Computed values

We ran r²SCAN on cubic BaSrMgTeO6 [F-43m, no. 216] and found that its hole polaron binding energy (Fröhlich model) is 263 meV and its electron Fröhlich polaron binding energy is 122 meV.